[r2SCAN] FeB-type manganese monoboride (Pnma, No. 62): volume of the unit cell (Z = 4) = 66.80 Å³
[PBEsol] Al8CoCu4Rh3 (Imm2, No. 44): volume of the unit cell = 412.6 Å³, number of atoms in the cell = 32
[r2SCAN+rVV10+SOC] Mg3Zn5S6Te2 (P3m1): volume of the unit cell = 363.1 Å³, number of atoms in the cell = 16
[r2SCAN+D3(BJ)-ATM] Ga2OS5Si2 (Cm, No. 8): volume of the unit cell (20 atoms) = 359.7 Å³
[r2SCAN+rVV10] Ag3Sb11 (Cm, No. 8): volume of the unit cell = 917.8 Å³, number of atoms in the cell = 28, volume per atom = 32.78 Å³
[r2SCAN] lithium tantalate (LiTaO3) (R-3c, No. 167): volume of the unit cell (hexagonal axes, Z = 6) = 318.3 Å³, volume per atom = 10.61 Å³
[PET-OMat-S (machine-learned potential)] C5PbSi4 (R3m, No. 160): volume of the unit cell (hexagonal axes, 30 atoms) = 357.9 Å³
[r2SCAN] MgZn2Zr (P4/mmm, No. 123): volume of the unit cell (4 atoms) = 71.28 Å³
[PBE0] Cs2Li2MgZnS4 (C222): volume of the unit cell (20 atoms) = 482.5 Å³, volume per atom = 24.13 Å³
[r2SCAN] CoNiSe4 (Pca2_1, No. 29): volume of the unit cell = 422.9 Å³, number of atoms in the cell = 24
[r2SCAN] Ba2BiIrO6 (R-3, No. 148): volume of the unit cell (hexagonal axes) = 459.0 Å³, number of atoms in the cell = 30
[PBEsol] Rb2HgO2 (I4/mmm): volume of the unit cell = 239.5 Å³, number of formula units Z = 2